Computed values

According to r2SCAN+rVV10, amorphous S₅₀Sb₃₅Se₈Ge₇ (remark: a learned potential made the glass; this method failed its lab check; its conductivities tend to be low) has an AF thermal conductivity at 300 K of 0.176 W m-1 K-1 and a 300 K thermal diffusivity of 0.131 mm²/s.
At the r2SCAN+rVV10 level, cubic ZnSe (110) covered by cubic SrZrO₃ (110) shows a work of separation of 1.13 J/m2, a minimum distance across the interface d_min of 1.93 Å and a dipole-induced potential shift at the interface of -0.84 eV.
According to r²SCAN, CuMnCrS4 (Imma) (at 600 K) has a frequency at 50% cumulative lattice thermal conductivity of 50 cm⁻¹ and a frequency at 90% cumulative lattice thermal conductivity of 130 cm⁻¹.
At the r²SCAN level, Al₃Pd₂Ce (P6/mmm, No. 191) shows a C_abs/V of a small sphere in water (400–700 nm) of 20 μm²/μm³ and a C_abs/V of a small sphere in water (700–1350 nm) of 6.6 μm²/μm³.
At the r2SCAN+rVV10 level, cubic CaO (100) covered by tetragonal ZnF₂ (100), coincidence cell 2 shows a work of separation of 0.525 J/m2, a minimum distance across the interface d_min of 1.92 Å and a dipole-induced potential shift at the interface of 1.96 eV.
At the r2SCAN+rVV10 level, CuInHfSe3 (Cmcm) shows a crystallographic density D_x of 7.26 g/cm3, a formation energy ΔE_cp relative to the most competing phases of 63 meV atom⁻¹ and an E_coh per atom of 4.52 eV/atom.
According to r2SCAN+rVV10, Pb₂Cs₅S₄ (C2/m, No. 12) has an E_f of -1.03 eV/atom.
According to GGA-PBEsol, the (01-15) face of Y₄SiSe₃ (R-3m, No. 166) has an E_surf of 0.92 J/m2.
According to r2SCAN + SOC, holes in yttrium carbodiimide (R-3c, No. 167) has a 300 K Seebeck coefficient when doped to 1e+18 carriers per cubic centimeter of 775 μV/K, a 300 K Seebeck coefficient when doped to 1e+19 carriers per cubic centimeter of 576 μV/K, a 300 K Seebeck coefficient when doped to 1e+20 carriers per cubic centimeter of 378 μV/K and a 300 K Seebeck coefficient when doped to 1e+21 carriers per cubic centimeter of 182 μV/K.
At the r²SCAN level, PtPd₃Y₄ (Pm, No. 6) shows an unscreened plasma frequency of 3.67 eV, a root-mean-square Fermi velocity of 4.23 ×10⁵ m/s, a λ × ρ_0 of 16.3 ×10⁻¹⁶ Ω m², a ħω_p,min of 3.03 eV, an ω_p,max of 4.15 eV and a ρ_0λ along the best axis of 13.1 ×10⁻¹⁶ Ω m².
At the r²SCAN level, LaHfNi4Al2 (P-6m2) shows a crystallographic density D_x of 7.77 g/cm3.
At the r2SCAN+rVV10 level, Cd₂BiNaCl₈ (P2/m, No. 10) shows a number of 6s electrons per bismuth atom in filled states of 2.0, a VBM-referenced center of mass of the occupied Bi 6s partial DOS of -8.89 eV, a number of 6p electrons per bismuth atom in filled states of 1.8, a number of 4d electrons per cadmium atom in filled states of 10, a VBM-referenced center of mass of the occupied Cd 4d partial DOS of -6.76 eV and a number of 3p electrons per chlorine atom in filled states of 5.6.
At the r2SCAN+rVV10 level, rhombohedral Al₂O₃ (0001) covered by cubic MgAg (111) (remark: this method failed a lab check: work of separation) shows a work of separation of 2.38 J/m2.
At the r2SCAN+rVV10 level, C₆H₄N₁₀S₂Zn (C2/c, No. 15) shows a bulk modulus K of 16 GPa.
According to r²SCAN, Pd₂Ni₃CuTe₈ (R3m, No. 160) has an unscreened plasma frequency of 3.26 eV, a root-mean-square Fermi velocity of 4.12 ×10⁵ m/s, a λ × ρ_0 of 21.2 ×10⁻¹⁶ Ω m², a ħω_p,min of 3.24 eV, an ω_p,max of 3.28 eV and a ρ_0λ along the best axis of 21.1 ×10⁻¹⁶ Ω m².
At the r2SCAN+U level, V₄MgO₁₀ (P-1, No. 2) shows an elastic stiffness constant C11 of 120 GPa, an elastic stiffness constant C12 of 35.2 GPa, an elastic stiffness constant C13 of 47.1 GPa, an elastic stiffness constant C22 of 164 GPa, an elastic stiffness constant C23 of 19.8 GPa and an elastic stiffness constant C33 of 194 GPa.
At the r²SCAN level, ZnSr₂SiS₅ (P2₁/c, No. 14) shows an average volume per atom of 23.2 Å³ per atom.
At the r2SCAN+rVV10 level, NbCsSBr₄ (C2, No. 5) shows an energy above the convex hull of 27 meV atom⁻¹, an E_coh per atom of 3.72 eV/atom and a crystallographic density D_x of 4.25 g/cm3.
According to r2SCAN+U, the (100) face of VLiRb₂Cl₆ (C2/m, No. 12) (top layer Rb, then Cl) has an E_surf of 0.16 J/m2.
According to r2SCAN + SOC, SnGe₄Te₄Se (R3m, No. 160) (remark: The undoped crystal's own electrons and holes change the coefficient by 10 μV/K or more up to 10¹⁸ per cm³ at 600 K and up to 10¹⁹ at 900 K, and the second set's often at heavier doping and lower temperature too. Those values hang on the gap, and on giving electrons and holes the same relaxation time. r2SCAN usually makes a gap too narrow. HSE06 gives these bands a gap of 0.61 eV) has an intrinsic S at 300 K of -57 μV/K.
At the r2SCAN+rVV10 level, Ba4Se3S (Cmmm) shows an elastic stiffness constant C11 of 72.6 GPa, an elastic stiffness constant C12 of 14.2 GPa, an elastic stiffness constant C13 of 39.3 GPa, an elastic stiffness constant C22 of 97.7 GPa, an elastic stiffness constant C23 of 14.4 GPa and an elastic stiffness constant C33 of 72.5 GPa.
According to r2SCAN+rVV10, CsCuHfSe2S (Cmcm) has a V_zz at the Se nucleus of 5.29 ×10²¹ V/m², a quadrupole asymmetry parameter for selenium of 0.64, a V_zz at the S nucleus of -2.30 ×10²¹ V/m², a quadrupole asymmetry parameter for sulfur of 0.83, a S quadrupolar coupling constant C_Q (absolute value) of 3.87 MHz and a highest-frequency S NQR line of 2.15 MHz.
At the GGA-PBEsol level, GaAu₅Sc₆ (Cmmm, No. 65) shows an E_f of -0.80 eV/atom.
At the r²SCAN level, Fe2BeSi3 (P-3m1) shows a net spin moment of 0.00 Bohr magnetons per atom.